{"formula": "CeCmO₄", "sg": "P4/mmm, #123", "xc": "r2SCAN", "cell volume V (6 atoms) [Å³]": 79.38, "volume per atom [Å³]": 13.23}
{"formula": "InB₅AsSb₅", "sg": "P3m1, #156", "xc": "PBEsol", "unit-cell volume [Å³]": 232.5, "number of atoms in the cell": 12}
{"formula": "NaTlSb₂S₄", "sg": "C2, #5", "xc": "r2SCAN+rVV10", "volume of the unit cell (Z = 2) [Å³]": 416.2}
{"formula": "ZnCu2WO4", "sg": "P4/mmm", "xc": "rev-vdW-DF2", "unit cell volume [Å³]": 82.93, "number of atoms in the cell": 8}